DFT results

Formula  Symmetry  Functional  Result
Pa2BiCs3O9  P-3m1  r2SCAN  hole mass (in the ab plane) 1.9 m_e; hole mass (along c) 1.2 m_e
BaAgCoF6  P1  r²SCAN+U  hole mass (at 11° from b) 3.0 m_e; hole mass (at 11° from the normal to the ab plane) 13 m_e
Rb2FeO4 (rubidium ferrate)  Pnma  r²SCAN+U  hole mass (along b) 7.2 m_e
CuClF  Pmmn  r²SCAN+rVV10  hole mass (along a) 9.7 m_e; hole mass (along c) 15 m_e; hole mass (along b) 23 m_e
CuTe2Cl  P21/c  r²SCAN+rVV10  hole mass (at 12° from c) 0.82 m_e; hole mass (along b) 1.4 m_e; hole mass (at 12° from the normal to the bc plane) 3.5 m_e
PuNiBiO6  P-31c  r²SCAN+U  hole mass (in the ab plane) 3.1 m_e; hole mass (along c) 1.5 m_e
MnF3 (manganese trifluoride)  P2_1/c  r²SCAN+U  hole mass (at 30° from [101]) 2.6 m_e; hole mass (along b) 4.4 m_e; hole mass (at 12° from [10−1]) 12 m_e
C14H16CoN6O4S2  P-1  r²SCAN+rVV10  hole mass (at 17° from [101]) 39 m_e
SrPbCN2Cl2  Cm  r2SCAN  hole mass (at 3° from a) 0.51 m_e; hole mass (at 3° from the normal to the ab plane) 4.4 m_e; hole mass (along b) 6.4 m_e
AuMnAgO4  Imma  r²SCAN+U  hole mass (along b) 0.71 m_e; hole mass (along c) 3.4 m_e; hole mass (along a) 6.6 m_e
C11H18Cl3N3O3  Pc  r²SCAN+rVV10  hole mass (along a) 5.3 m_e; hole mass (along b) 33 m_e; hole mass (normal to the ab plane) 38 m_e
CrCa2F8  P-1  r²SCAN+U  hole mass (at 16° from [101]) 17 m_e; hole mass (at 25° from the normal to the bc plane) 31 m_e